We ran the study of a defect in HSE06 (with r²SCAN's lattice and size correction) on silicon-site molybdenum in ordered CdSn0.5Si0.5P2 (I-4, no. 82) and found that its depth of the defect donor level from the conduction band edge (HSE06 hybrid functional) is 1.40 eV, its HSE06 acceptor ionisation energy of the defect, measured from the top of the valence band is 1.57 eV and its ionisation energy of the defect's deepest level with respect to the nearer band edge (HSE06) is 0.57 eV. We ran the study of a defect in HSE06 (with r²SCAN+rVV10's lattice and size correction) on a selenium vacancy in LiCuCdSiSe4 (I-4, no. 82) and found that its depth of the defect donor level from the conduction band edge (HSE06 hybrid functional) is 2.04 eV, its HSE06 acceptor ionisation energy of the defect, measured from the top of the valence band is 2.21 eV and its distance of the deepest anion-vacancy transition level from the closest band edge in HSE06 is 0.47 eV.